DFT results

SrPuI6 (C2/c, no. 15) by r2SCAN+rVV10 -> cell volume per atom 45.3 A^3/atom
CaAuBi2 (P4/nmm, no. 129) by r2SCAN+rVV10 -> cell volume per atom 26.3 A^3/atom
IrPd3 (I4/mmm, no. 139) by r2SCAN -> cell volume per atom 14.6 A^3/atom
Tl3ThNp2Te6 (C2/m, no. 12) by r2SCAN+rVV10 -> cell volume per atom 35.4 A^3/atom
CsNi3In5 (P6/mmm, no. 191) by r2SCAN+rVV10 -> cell volume per atom 25.5 A^3/atom
Pd3Au (I4/mmm) by PET-OMat-S (machine-learned potential) -> cell volume per atom 15.9 A^3/atom
ZrAsTe (Immm, no. 71) by r2SCAN -> cell volume per atom 24.1 A^3/atom
Ti2RuNi2Al5 (P4/mmm, no. 123) by r2SCAN -> cell volume per atom 13.9 A^3/atom